[phonons alone in r²SCAN, at 300 K] YZr3N4 (Cmmm), spin-orbit: if heavy: phonon-limited resistivity at 300 K = 17.64 μΩ cm, mean free path of electrons at 300 K in r2SCAN, with any correction for spin-orbit coupling = 5.7 nm
[phonons alone in r²SCAN, at 300 K] titanium germanide Ti5Ge3 (P63/mcm), spin-orbit: if heavy: phonon-limited resistivity at 300 K = 56.16 μΩ cm, mean free path of electrons at 300 K = 4.4 nm [experiment: resistivity = 163.9 μΩ cm (298 K)]